{"compound": "ZnHg₃S₂Te₂", "space_group": "R3m, rhombohedral", "method": "PET-MAD-S 1.6 (machine-learned potential)", "formation energy [eV/atom]": -0.29}
{"compound": "Li₂CaBr₄", "space_group": "C2/m, monoclinic", "method": "r2SCAN+D3(BJ)-ATM", "formation energy [eV/atom]": -2.13}
{"compound": "ZrV2S4", "space_group": "Cm", "method": "PBEsol", "formation energy [eV/atom]": -1.24}
{"compound": "Cs₂MnPo₂S₆", "space_group": "P6₃/mcm, hexagonal", "method": "r2SCAN+rVV10", "formation energy [eV/atom]": -0.73}